Ga2TeSe [P-3m1], P-3m1 order with 0% unlike pairs
functional: HSE06+D3
energy relative to the P63mc ordering: 0.173 meV/atom